1. LuInO3 (R-3c): DFT (r2SCAN) unit-cell volume (hexagonal axes, 30 atoms) 414.8 Å³